DFT results

- orthorhombic dinickel silicide (001) surface, Ni-terminated, with Si beneath: r2SCAN meta-GGA azimuthally averaged tensile surface stress 2.3 N/m
- monoclinic As1 Np1 S1 (001) surface (space group P21/m), S-terminated, with Np beneath: r2SCAN meta-GGA azimuthally averaged tensile surface stress 2.4 N/m
- Sc3SnC (space group Pm-3m), (111) surface, ending in half a plane of C over Sc3Sn: r2SCAN meta-GGA azimuthally averaged tensile surface stress 0.6 N/m
- monoclinic Cs1 O8 P2 Ta1 (001) surface (space group C2/m), terminated by half a layer of Cs, with O beneath: r2SCAN meta-GGA azimuthally averaged tensile surface stress -0.3 N/m
- monoclinic Fe1 P1 S1 (100) surface (space group P21/c), S-terminated, with Fe beneath: r2SCAN meta-GGA azimuthally averaged tensile surface stress -0.3 N/m
- trigonal Li13 Sn5 (10-11) surface (space group P-3m1), terminated by half a layer of Sn, with Li, Li, Li, Li, Sn, Li, Li and Sn beneath: r2SCAN meta-GGA azimuthally averaged tensile surface stress 0.2 N/m
- tetragonal Ca10 F1 Si6 (101) surface (space group I-42m), terminated by half a layer of SiF, with Ca beneath: r2SCAN meta-GGA azimuthally averaged tensile surface stress -0.1 N/m
- orthorhombic Mn1 O8 Sb2 Sn1 (001) surface (space group Cmmm), terminated by half a layer of MnO2, with SbO2 beneath: r2SCAN meta-GGA azimuthally averaged tensile surface stress 0.3 N/m